With r2SCAN+rVV10, we obtain for glassy Si<sub>0.43</sub>N<sub>0.27</sub>C<sub>0.21</sub>H<sub>0.09</sub> (ρ = 2.811 g/cm³) (remark: a learned potential made the glass) a harmonic heat capacity (500 K) of 1.03 J/(g K) and a harmonic heat capacity (600 K) of 1.10 J/(g K).
With r2SCAN+rVV10, we obtain for amorphous B53Ca20Si18Al9 oxide (remark: a learned potential made the glass) a harmonic heat capacity (500 K) of 1.05 J/(g K) and a harmonic heat capacity (600 K) of 1.13 J/(g K).
With r2SCAN+rVV10, we obtain for glassy C<sub>0.67</sub>Si<sub>0.22</sub>H<sub>0.11</sub> (ρ = 2.117 g/cm³) (remark: a learned potential made the glass) a harmonic heat capacity (100 K) of 0.209 J/(g K), a harmonic heat capacity (150 K) of 0.379 J/(g K), a harmonic heat capacity (200 K) of 0.540 J/(g K), a harmonic heat capacity (250 K) of 0.686 J/(g K), a harmonic heat capacity (300 K) of 0.815 J/(g K) and a harmonic heat capacity (400 K) of 1.02 J/(g K).
Calculations on glassy Ti<sub>0.88</sub>Ta<sub>0.12</sub>O<sub>2.06</sub> with r2SCAN+rVV10 (remark: a learned potential made the glass) yield a harmonic heat capacity (100 K) of 0.207 J/(g K), a harmonic heat capacity (150 K) of 0.334 J/(g K), a harmonic heat capacity (200 K) of 0.437 J/(g K), a harmonic heat capacity (250 K) of 0.515 J/(g K), a harmonic heat capacity (300 K) of 0.572 J/(g K) and a harmonic heat capacity (400 K) of 0.647 J/(g K).
With r2SCAN+rVV10, we obtain for glassy Ge<sub>21</sub>P<sub>9</sub>Se<sub>70</sub> (remark: a learned potential made the glass) a harmonic heat capacity (500 K) of 0.331 J/(g K) and a harmonic heat capacity (600 K) of 0.334 J/(g K).
Calculations on glassy La<sub>0.56</sub>Al<sub>0.33</sub>Zr<sub>0.11</sub>O<sub>1.555</sub> with r2SCAN+rVV10 (remark: a learned potential made the glass) yield a harmonic heat capacity (100 K) of 0.185 J/(g K), a harmonic heat capacity (150 K) of 0.267 J/(g K), a harmonic heat capacity (200 K) of 0.328 J/(g K), a harmonic heat capacity (250 K) of 0.373 J/(g K), a harmonic heat capacity (300 K) of 0.405 J/(g K) and a harmonic heat capacity (400 K) of 0.447 J/(g K).
With r2SCAN+rVV10, we obtain for glassy Si (ρ = 2.332 g/cm³) (remark: a learned potential made the glass) a harmonic heat capacity (500 K) of 0.819 J/(g K) and a harmonic heat capacity (600 K) of 0.839 J/(g K).
With r2SCAN+rVV10, we obtain for amorphous La61Al39 oxynitride with 5% N (remark: a learned potential made the glass) a harmonic heat capacity (100 K) of 0.184 J/(g K), a harmonic heat capacity (150 K) of 0.265 J/(g K), a harmonic heat capacity (200 K) of 0.324 J/(g K), a harmonic heat capacity (250 K) of 0.368 J/(g K), a harmonic heat capacity (300 K) of 0.400 J/(g K) and a harmonic heat capacity (400 K) of 0.442 J/(g K).
With r2SCAN+rVV10, we obtain for glassy Ge<sub>17</sub>Se<sub>68</sub>Te<sub>15</sub> (remark: a learned potential made the glass) a harmonic heat capacity (100 K) of 0.209 J/(g K), a harmonic heat capacity (150 K) of 0.245 J/(g K), a harmonic heat capacity (200 K) of 0.263 J/(g K), a harmonic heat capacity (250 K) of 0.273 J/(g K), a harmonic heat capacity (300 K) of 0.279 J/(g K) and a harmonic heat capacity (400 K) of 0.285 J/(g K).
Calculations on glassy Al<sub>0.45</sub>Si<sub>0.3</sub>Y<sub>0.25</sub>O<sub>x</sub>N<sub>y</sub> (N/(N+O) = 0.12) with r2SCAN+rVV10 (remark: a learned potential made the glass) yield a harmonic heat capacity (500 K) of 0.787 J/(g K) and a harmonic heat capacity (600 K) of 0.828 J/(g K).
With r²SCAN, we obtain for amorphous Zr50N40Ta10 (remark: a learned potential made the glass; some cells are partly ordered) a harmonic heat capacity (500 K) of 0.335 J/(g K) and a harmonic heat capacity (600 K) of 0.342 J/(g K).
Calculations on glassy Hf<sub>0.56</sub>Si<sub>0.27</sub>Al<sub>0.17</sub>O<sub>x</sub>N<sub>y</sub> (N/(N+O) = 0.06) with r2SCAN+rVV10 (remark: a learned potential made the glass) yield a harmonic heat capacity (100 K) of 0.135 J/(g K), a harmonic heat capacity (150 K) of 0.206 J/(g K), a harmonic heat capacity (200 K) of 0.265 J/(g K), a harmonic heat capacity (250 K) of 0.312 J/(g K), a harmonic heat capacity (300 K) of 0.348 J/(g K) and a harmonic heat capacity (400 K) of 0.398 J/(g K).